compound & space group & system & functional & remark & result \\
\hline
KLiYF$_{5}$ & P2$_{1}$/c, #14 & Zr$_\text{Y}$ & r²SCAN with HSE06 band edges & - & full width at half maximum of the emission band at 300 K for hole capture at charge 0 0.79 eV \\
LiGaSi2O6 & C2/c & Si on Ga's site & r²SCAN with HSE06 band edges & further charges may be stable; The perfect crystal gains by a distortion that a defect or a carrier set off in another calculation, so it is probably unstable at 0 K, and these numbers are for the undistorted form & full width at half maximum of the emission band at 300 K for hole capture at charge 0 0.90 eV \\
CaAg$_{2}$O$_{4}$ & I4$_{1}$/a, #88 & Ag$_\text{i}$ & r²SCAN with HSE06 band edges & further charges may be stable & full width at half maximum of the emission band at 300 K for hole capture at charge +1 0.31 eV \\
MgSi2B12 & Pnma & interstitial H & r²SCAN with HSE06 band edges & - & full width at half maximum of the emission band at 300 K for hole capture at charge -1 0.36 eV \\